At the DFT-r2SCAN level, tetragonal Fe2RuAl3 (P4/mmm, no. 123) shows a cell volume (6 atoms) of 76.56 Å³.
According to DFT-r2SCAN, rhombohedral Y8C3OSe4 (R-3m, no. 166) has a cell volume (hexagonal axes, 48 atoms) of 947.5 Å³.
At the r2SCAN+rVV10 level, monoclinic Ag2Al2Te3S (C2, no. 5) shows a cell volume of 441.9 Å³ and a number of formula units Z of 2.
At the SCAN+rVV10 level, KAgCl3 (C2/c) shows a cell volume of 522.1 Å³ and a number of atoms in the cell of 20.
According to PBE+D3(BJ), trigonal Mo2SSe2Te (P3m1, no. 156) has a cell volume of 120.6 Å³, a number of formula units Z of 1 and a volume per atom of 20.10 Å³.
According to DFT-HSE06, orthorhombic K2Ni4Te3Se (Amm2, no. 38) has a cell volume of 462.5 Å³, a number of atoms in the cell of 20 and a volume per atom of 23.13 Å³.
At the DFT-PBE level, SnSiGe2 (R3m) shows a cell volume (hexagonal axes) of 309.6 Å³ and a number of formula units Z of 3.
According to rev-vdW-DF2, rhombohedral SnGeSb2Te5 (R3m, no. 160) has a cell volume (hexagonal axes, Z = 3) of 862.6 Å³ and a volume per atom of 31.95 Å³.